## Sr3ZrSe5 [P21/c]
DFT-r2SCAN results
formation energy: -2.00 eV per atom

## SbSe4V [C2/m, no. 12]
r2SCAN+rVV10 results
bulk modulus B: 35 GPa

## TeSeO4 [Cc], holes
r2SCAN with spin–orbit coupling results
thermopower S with 1e+18 carriers/cm³ at 300 K: 694 μV K⁻¹
thermopower S with 1e+19 carriers/cm³ at 300 K: 496 μV K⁻¹
thermopower S with 1e+20 carriers/cm³ at 300 K: 300 μV K⁻¹
thermopower S with 1e+21 carriers/cm³ at 300 K: 117 μV K⁻¹

## In2SbTi5 [I4/mcm, no. 140]
r2SCAN+rVV10 results
cell volume per atom: 19.0 A^3/atom